DFT results

- AlIn2MnTi4 [P4/mmm]: DFT-r2SCAN unit cell volume (Z = 1) 140.5 Å³
- SnSi5C6 [P3m1]: DFT-r2SCAN unit cell volume (Z = 1) 134.7 Å³, volume per atom 11.23 Å³
- CaPdAl2Ge [I4mm]: optB88-vdW unit cell volume (10 atoms) 194.7 Å³, volume per atom 19.47 Å³
- SnPb4S3TeSe [Imm2]: DFT-r2SCAN (remark: doubtful: the cells may differ in a second way, such as a distortion that only some of them made, so their differences needn't come from the stated change) unit cell volume (Z = 2) 573.2 Å³
- Hf2MgB6 [P6/mmm]: DFT (LDA) unit cell volume (Z = 1) 84.88 Å³
- Mo3Ti [Immm]: EAM (force field) unit cell volume 128.0 Å³, number of atoms in the cell 8, volume per atom 16.01 Å³
- In4TeN3 [Pm-3m]: DFT-PBEsol unit cell volume (8 atoms) 139.9 Å³
- CsAsCl6 [C2/c]: r2SCAN+rVV10 unit cell volume (Z = 4) 875.8 Å³, volume per atom 27.37 Å³